Calculated properties

MnS2 (P-3m1, #164)
functional: DFT-LDA
volume of the unit cell: 44.95 Å³
number of atoms in the cell: 3
volume per atom: 14.98 Å³